Simulation summary

| formula | space group | theory | result |
|---|---|---|---|
| Pt2ZrGa | P63/mmc | DFT (r2SCAN) | mean Bader basin volume (Pt) 21.4 Å³; mean Bader basin volume (Zr) 13.2 Å³; mean Bader basin volume (Ga) 13.0 Å³ |
| ScCuIn | P-6m2 | DFT (r2SCAN) | mean Bader basin volume (Sc) 12.3 Å³; mean Bader basin volume (Cu) 19.4 Å³; mean Bader basin volume (In) 25.2 Å³ |
| RhSnS4 (rhodium tin sulfide) | C2/m | r2SCAN+rVV10 | mean Bader basin volume (Rh) 13.7 Å³; mean Bader basin volume (Sn) 14.7 Å³; mean Bader basin volume (S) 22.8 Å³ |
| MgHf2Al3 | P63/mmc | DFT (r2SCAN) | mean Bader basin volume (Mg) 5.5 Å³; mean Bader basin volume (Hf) 19.6 Å³; mean Bader basin volume (Al) 21.0 Å³ |
| Rb3NaCe2Te6 (rubidium sodium cerium telluride) | C2/m | r2SCAN+rVV10 | mean Bader basin volume (Rb) 30.2 Å³; mean Bader basin volume (Na) 10.5 Å³; mean Bader basin volume (Ce) 21.6 Å³; mean Bader basin volume (Te) 52.6 Å³ |
| Ag2GeS3 | P21/c | DFT (r2SCAN) | mean Bader basin volume (Ag) 20.6 Å³; mean Bader basin volume (Ge) 13.2 Å³; mean Bader basin volume (S) 26.3 Å³ |
| K2SrCeO4 (potassium strontium cerium oxide) | P2/m | DFT (r2SCAN) | mean Bader basin volume (K) 19.8 Å³; mean Bader basin volume (Sr) 17.0 Å³; mean Bader basin volume (Ce) 16.5 Å³; mean Bader basin volume (O) 17.0 Å³ |
| intermetallic CuAg12In3 | P4/mmm | DFT (r2SCAN) | mean Bader basin volume (Cu) 13.6 Å³; mean Bader basin volume (Ag) 17.9 Å³; mean Bader basin volume (In) 18.3 Å³ |
| intermetallic Hf2ZrPd2 | P4/mbm | DFT (r2SCAN) | mean Bader basin volume (Hf) 15.5 Å³; mean Bader basin volume (Zr) 19.2 Å³; mean Bader basin volume (Pd) 23.4 Å³ |
| Cs2PaIBr5 | I4mm | r2SCAN+rVV10 | mean Bader basin volume (Cs) 40.1 Å³; mean Bader basin volume (Pa) 20.6 Å³; mean Bader basin volume (I) 47.9 Å³; mean Bader basin volume (Br) 40.6 Å³ |
| Pa3PuN7 (protactinium plutonium nitride) | Cmcm | DFT (r2SCAN) | mean Bader basin volume (Pa) 16.2 Å³; mean Bader basin volume (Pu) 15.1 Å³; mean Bader basin volume (N) 13.0 Å³ |
| ZnC (zinc carbide) | P6_3/mmc | r2SCAN+rVV10 | mean Bader basin volume (Zn) 17.0 Å³; mean Bader basin volume (C) 9.3 Å³ |